RhTaO4 [P2/c], Mn substituting for Rh, 1 in 4 by HSE06 → theoretical maximum gap around the Fermi energy 1.705 eV, theoretical energy separation between the highest filled and lowest empty states 1.705 eV, net spin magnetisation per cell 4 Bohr magnetons, largest single-site spin moment (m_max) 3.790 Bohr magnetons
Ti4Mo2Si3C3 [C2/c] by r2SCAN → interband ε_2 averaged over 800–2500 nm 34
Zn2Cd2TeSe3 [C2, No. 5] by HSE06 + SOC → intrinsic electrical conductivity in the most conductive direction divided by the relaxation time at 900 K 0.00017 ×10¹⁸ per Ω m s, intrinsic conductivity per relaxation time σ/τ at 900 K along the second most conductive axis 0.00017 ×10¹⁸ per Ω m s, smallest eigenvalue of the σ/τ tensor at zero doping and 900 K 0.00016 ×10¹⁸ per Ω m s
MnCoSe4 [P2/m, No. 10] by r2SCAN+rVV10 → resistivity–mean free path product along the worst axis 34.0 ×10⁻¹⁶ Ω m², spin polarisation of the current 32 %
FeInB2O6 [R-3, No. 148] by r2SCAN+U and HSE06 → high-frequency dielectric constant ε_∞ 3.78, ε_ion 7.11, index of refraction (n) 1.94, birefringence 0.109, sub-gap reflectivity R 0.103, α_e 11.2 Å³ per formula unit
Ru4Ti3Si [R-3m, No. 166] by r2SCAN → density 8.63 g/cm³, decomposition energy (negative if stable) 13 meV atom⁻¹, cohesive energy per atom 6.38 eV per atom, total density of states (TDOS) at E_F 0.05 per eV per atom
ReFeSr2O6 [C2/m, No. 12] by r2SCAN+U → percent expansion of the a axis for 1% volume expansion 0.28, axial strain ε_b (%) at a volume strain of 1% 0.33, percent c-axis strain at 1% volumetric strain 0.32
Al2Zn4Mg [C2/m, No. 12] by PBEsol → lowest optical-branch frequency at the BZ center (negative for an imaginary mode) 73.72 cm^-1, electron-phonon coupling strength λ 0.475, electron MFP at 300 K 11.64 nm
Sn6AsSe3S2 [C2/m] by r2SCAN+rVV10 → average QTAIM atomic volume of Sn 22.6 Å³, average QTAIM atomic volume of As 27.2 Å³, average QTAIM atomic volume of Se 29.1 Å³, average QTAIM atomic volume of S 26.3 Å³
Sr2RhSn2 [C2/m] by r2SCAN → D(E_F) with spin-orbit interaction 0.52 per eV per atom
4H-SiC with a Ti0.6Zr0.4O1.22N0.52 overlayer by r2SCAN (remark: a learned potential made the glass) → density of the insulating layer 4.483 g/cm³, insulator ε_∞ 6.187
K4Na2Si6O15 [C2/c], interstitial H by r2SCAN with HSE06 band edges → (+/-) charge transition level above the VBM 4.37 eV, (+/-) charge transition level below the CBM 1.62 eV
Pb7Cl2F12 [P-6, No. 174] by HSE06 → high-frequency dielectric constant ε_∞ 3.54, index of refraction (n) 1.88, birefringence 0.040, sub-gap reflectivity R 0.093, α_e 39.5 Å³ per formula unit
wurtsalt ZnZrN2 [P3m1] by HSE06 → mean atomic volume 12.2 Å^3/atom
(11-3) GaFeY2O6 surface [P2_1/c, No. 14] by r2SCAN+U → surface formation energy 1.38 J/m²
Y3Sb5O12 [I-43m, No. 217] by r2SCAN → theoretical minimum vertical band gap in the presence of SOC 3.60 eV